monoclinic La₃BiO₃ in C2/m, No. 12 was studied in DFT-r2SCAN, where its electron density of states mass equals 2.4 m_e, its effective density of conduction states at 300 K equals 9.1e+19 per cm³, its distance to the next conduction band equals 0.03 eV, its hole mass equals 0.36 m_e, its hole density of states mass equals 1.7 m_e and its effective density of valence states at 300 K equals 5.4e+19 per cm³.